## 1L α-In₂Se₃ (tetrahedral In down) in contact with Mo(110)
r2SCAN+rVV10 with HSE06 band edges results
remark: the sheet didn't stay whole; this method failed a lab check: a barrier's change between two contacts, against spectra
n-SBH: 0.662 eV
p-SBH: 0.876 eV

## RhPdPtSn [Pmmm]
r²SCAN results
ρ × λ (worst axis): 10.7 ×10⁻¹⁶ Ω m²

## La2Cu7Ga3 [P2/m]
r²SCAN results
real dielectric function ε1(633 nm): -6.6
ε2 at 633 nm: 13

## InAgTeSe [P2/m, #10]
PET-MAD-S 1.6 (machine-learned potential) results
incompressibility: 45 GPa

## LaPt [Pnma, #62]
r²SCAN results
optical reflectivity R at 450 nm: 46 %
optical reflectivity R at 550 nm: 46 %
optical reflectivity R at 633 nm: 40 %
optical reflectivity R at 650 nm: 40 %

## C₆H₁₀CoN₂O₈ [C2/c, #15]
r2SCAN+U+rVV10 results
incompressibility: 33 GPa

## Y3Ni4Al2 [C2/m]
r²SCAN results
NN Ni–Al separation: 2.39 Å
NN Y–Ni separation: 2.75 Å

## BiSbO3 [Pnnm]
r2SCAN+rVV10 results
in-plane electron mass: 0.58 mₑ
density of states effective mass for electrons: 1.8 mₑ
conduction band effective density of states Nc at 300 K: 5.9e+19 cm^-3
gap to the next-higher conduction band: 0.00 eV
hole effective mass mh*: 1.4 mₑ
effective hole mass in the layer plane: 0.97 mₑ

## CsTlVCl₆ [C2, #5]
r2SCAN+U+rVV10 results
electric field gradient (EFG) Vzz at cesium nuclei: 5.07 ×10²¹ V/m²
ηQ(Cs): 0.56
size of the Cs NMR quadrupolar coupling CQ: 0.421 MHz
highest-frequency Cs NQR line: 0.087 MHz
electric field gradient (EFG) Vzz at thallium nuclei: -11.4 ×10²¹ V/m²
ηQ(Tl): 0.84

## ordered Sc₀.₂₅Al₀.₅Ga₀.₂₅N [Cmmm, #65]
revTPSS results
conduction-band effective mass: 0.51 mₑ

## UNi2Si2 [I4/mmm]
r²SCAN results
incompressibility: 147 GPa

## TaW₃Ni₂ [Fmm2, #42]
HSE06 results
volume per atom: 14.3 Å3/atom

## Ba₂CaGa₂ [R3̄m, #166]
r²SCAN results
optical reflectivity R at 450 nm: 51 %
optical reflectivity R at 550 nm: 51 %
optical reflectivity R at 633 nm: 44 %
optical reflectivity R at 650 nm: 45 %

## tetragonal TaO(PO₄)
r²SCAN results
vibrational free energy F_vib at T = 50 K: 91 meV per atom
vibrational free energy F_vib at T = 100 K: 90 meV per atom
vibrational free energy F_vib at T = 200 K: 83 meV per atom
vibrational free energy F_vib at T = 298 K: 69 meV per atom
vibrational free energy F_vib at T = 600 K: -4 meV per atom
vibrational free energy F_vib at T = 1000 K: -151 meV per atom

## HfO₂ [Pca2₁, #29], strontium substituting for hafnium neighboring tantalum substituting for hafnium
PBE0 results
remark: some electrons of Sr_Hf–Ta_Hf(-5) may be the host's own; Sr_Hf–Ta_Hf(-5) may not be converged; some electrons of Ta_Hf(-3) may be the host's own
pairing energy ((Sr_Hf–Ta_Hf)′′′′′ from Sr_Hf′′ + Ta_Hf′′′, > 0 is attractive): -0.53 eV

## CaYbC₂Br [P1̄, #2]
r²SCAN results
interband imaginary permittivity ε″ at 3 eV: 2.2
interband imaginary permittivity ε″ at 5 eV: 2.6

## BiTaTe₂ [P1, #1]
r2SCAN+rVV10 results
mean Bader atomic volume of bismuth: 36.0 Å3
mean Bader atomic volume of tantalum: 15.9 Å3
mean Bader atomic volume of tellurium: 31.9 Å3

## NaTaBr₆ [C2/m, #12], 2D form, 1-layer slab
rVV10 results
energy of cleavage: 0.26 J m-2

## IrCo5Ni [Cmmm], +2% biaxial strain in the (100) plane
r²SCAN results
net magnetic moment μ: 1.53 μ_B/atom

## (001)-oriented RuMo₂Se₄ surface [P1̄, #2]
r²SCAN results
surface IP: 5.40 eV

## CrAlF₆ [R3̄, #148]
r²SCAN results
E_form: -3.48 eV atom⁻¹

## TiNb₂C₃ [I4₁/amd, #141]
r²SCAN results
modulus of rigidity: 216 GPa
Young's modulus of elasticity: 523 GPa

## WIrAl₃Si [Amm2, #38]
r²SCAN results
modulus of rigidity: 137.7 GPa
Young's modulus of elasticity: 335 GPa

## LaAsSe [Pnma]
r2SCAN+rVV10 results
percentage of solar radiation absorbed by an opaque slab: 63 %
T_vis of a 10 nm film: 42 %
bandwidth of hyperbolic dispersion: 0.00 eV
interband ε2 averaged over 800–2500 nm: 7.7